Simulation summary

Calculations on CuI with Zn impurities at 10^15.1 cm⁻³, grown at 350 °C under conditions corresponding to 1 on a scale from anion-poor (0) to anion-rich (1) with HSE (33% exact exchange) with PBEsol spin-orbit shift yield an acceptor level above the valence band maximum of 0.150 eV.
With an optimally tuned hybrid (PBE-based), we obtain for Rb$_{2}$MgCdI$_{6}$ (space group Fm$\bar{3}$m) a tuned short-range Hartree–Fock exchange fraction of 47.4 % and a Wannier spread Ω of the orbital used for tuning of 2.37 Å².